Calculated properties

- CaTiTa3V2Co2Ru4Sb7 (R3m), temperature: 300: r²SCAN lattice thermal conductivity along the c axis at 300 K (BTE, r2SCAN) 2.76 W/(m·K)